First-principles data

r²SCAN run on VMnCo2 (Fm-3m), dilute solid solution of copper finished: ΔH_sol(Cu) = 0.58 eV, heat of solution of copper at its solubility limit = 0.58 eV, misfit volume of Cu = -2.5 Å3, change in heat of solution ΔH_sol on going from the elemental reference to saturation = 0.00 eV
r²SCAN run on PrB2C2 (P4/mbm), dilute solid solution of copper finished: ΔH_sol(Cu) = 2.44 eV, heat of solution of copper at its solubility limit = 2.44 eV, misfit volume of Cu = -1.4 Å3, change in heat of solution ΔH_sol on going from the elemental reference to saturation = 0.00 eV